{"formula": "AlBiS", "sg": "Cmc21", "xc": "PBEsol", "conventional cell volume (12 atoms) [Å³]": 321.8}
{"formula": "orthorhombic Ag1 Cr1 F6 Rb1", "sg": "Imma", "xc": "PBE+U", "conventional cell volume [Å³]": 600.1, "number of atoms in the cell": 36}
{"formula": "rhombohedral Ge2 Sb2 Sr1", "sg": "R-3m", "xc": "rev-vdW-DF2", "conventional cell volume (hexagonal axes, 15 atoms) [Å³]": 428.1}
{"formula": "blue vitriol (CuSO4·5H2O)", "xc": "HSEsol", "conventional cell volume (Z = 2) [Å³]": 353.6}
{"formula": "cubic Cd1 Ni1 Pd1 Sc1", "sg": "F-43m", "xc": "WC", "conventional cell volume [Å³]": 253.6, "number of atoms in the cell": 16, "volume per atom [Å³]": 15.85}
{"formula": "L12 Fe3Pt", "xc": "r2SCAN", "conventional cell volume [Å³]": 52.56, "number of formula units Z": 1}
{"formula": "rhombohedral F6 Fe1 In1", "sg": "R-3m", "xc": "HSE06", "remark": "not the ground state", "conventional cell volume (hexagonal axes, 24 atoms) [Å³]": 266.0}
{"formula": "trigonal Br6 In1 Pb1 Pu1", "sg": "P-31c", "xc": "r2SCAN+rVV10", "conventional cell volume [Å³]": 673.4, "number of atoms in the cell": 18}
{"formula": "L12 Pt3Ni", "sg": "Pm-3m", "xc": "LDA", "remark": "not the ground state", "conventional cell volume (4 atoms) [Å³]": 54.58}
{"formula": "monoclinic Ag2 Cd1 Ge1 S2 Te2", "sg": "C2", "xc": "HSE06", "conventional cell volume [Å³]": 443.6, "number of formula units Z": 2}
{"formula": "tetragonal Mo3 O10 Sr4", "sg": "I4/mmm", "xc": "r2SCAN+rVV10", "conventional cell volume [Å³]": 447.8, "number of atoms in the cell": 34, "volume per atom [Å³]": 13.17}
{"formula": "CeCuGe", "sg": "P63/mmc", "xc": "HSE06", "conventional cell volume [Å³]": 129.2, "number of atoms in the cell": 6}
{"formula": "tetragonal O1 Se1 Th1", "sg": "P4/nmm", "xc": "optB86b-vdW", "conventional cell volume [Å³]": 114.2, "number of formula units Z": 2}
{"formula": "orthorhombic As2 Fe1 Mn3", "sg": "Ibam", "xc": "r2SCAN", "conventional cell volume (Z = 4) [Å³]": 361.4, "volume per atom [Å³]": 15.06}
{"formula": "Pb3SrTa2Se9", "sg": "P-3m1", "xc": "r2SCAN", "conventional cell volume (Z = 1) [Å³]": 476.7, "volume per atom [Å³]": 31.78}
{"formula": "cubic Bi4 Cd1 Cu4 Sn3", "sg": "P-43m", "xc": "PBEsol", "conventional cell volume (12 atoms) [Å³]": 279.8, "volume per atom [Å³]": 23.32}
{"formula": "orthorhombic Al1 Ga3 P2 Sb2", "sg": "Amm2", "xc": "PET-OMat-S (machine-learned potential)", "conventional cell volume [Å³]": 403.6, "number of atoms in the cell": 16}
{"formula": "monoclinic Ag2 S2 Si1 Te2 Zn1", "sg": "Cm", "xc": "PBEsol", "conventional cell volume [Å³]": 771.3, "number of atoms in the cell": 32, "volume per atom [Å³]": 24.10}
{"formula": "tetragonal Ba1 Pt5 Si1", "sg": "P4/mmm", "xc": "PBEsol", "conventional cell volume (Z = 1) [Å³]": 122.1}
{"formula": "B19 TiPd", "sg": "Pmma", "xc": "r2SCAN+rVV10", "conventional cell volume [Å³]": 61.44, "number of formula units Z": 2}
{"formula": "ThPtBi", "sg": "F-43m", "xc": "r2SCAN+rVV10", "conventional cell volume (12 atoms) [Å³]": 326.4, "volume per atom [Å³]": 27.20}
{"formula": "monoclinic Rh1 Ru5", "sg": "C2/m", "xc": "PBEsol", "conventional cell volume (24 atoms) [Å³]": 320.3, "volume per atom [Å³]": 13.35}
{"formula": "γ-MoC", "sg": "P-6m2", "xc": "SCAN", "conventional cell volume [Å³]": 20.63, "number of formula units Z": 1}
{"formula": "GaAlSe3", "sg": "Cc", "xc": "r2SCAN+rVV10", "conventional cell volume [Å³]": 495.4, "number of atoms in the cell": 20}
{"formula": "monoclinic Al1 Mo6", "sg": "C2/m", "xc": "PBEsol", "conventional cell volume (Z = 2) [Å³]": 212.8}
{"formula": "AuIn3P2Te2", "sg": "P-4m2", "xc": "HISS+SOC", "conventional cell volume (Z = 1) [Å³]": 229.1, "volume per atom [Å³]": 28.64}
{"formula": "orthorhombic Ba1 Bi3 Cs3 Mg2", "sg": "Pmmn", "xc": "r2SCAN+rVV10", "conventional cell volume (18 atoms) [Å³]": 772.4}
{"formula": "orthorhombic Ag1 Sr4", "sg": "Fmmm", "xc": "WC", "conventional cell volume [Å³]": 787.1, "number of atoms in the cell": 20}
{"formula": "monoclinic As2 Ga5 P1 Sb2", "sg": "Cm", "xc": "HSE06", "conventional cell volume (20 atoms) [Å³]": 492.5}
{"formula": "rhombohedral Bi1 O3 Ru1", "sg": "R3c", "xc": "PBEsol", "conventional cell volume (hexagonal axes) [Å³]": 353.5, "number of atoms in the cell": 30}
{"formula": "hexagonal Cu1 Ge1 O3", "sg": "P-62m", "xc": "r2SCAN+U+rVV10", "conventional cell volume [Å³]": 208.2, "number of formula units Z": 3}
{"formula": "cubic Cl6 Cs2 Mn1", "sg": "Fm-3m", "xc": "r2SCAN+U+rVV10", "conventional cell volume [Å³]": 1031, "number of formula units Z": 4}